{"compound": "Mo2Si3As3SeS3", "space_group": "P-6", "method": "r2SCAN+D4", "volume of the conventional unit cell (24 atoms) [Å³]": 517.2, "volume per atom [Å³]": 21.55}
{"compound": "YNiGe", "space_group": "Imm2, #44", "method": "DFT-r2SCAN", "volume of the conventional unit cell [Å³]": 217.7, "number of atoms in the cell": 12}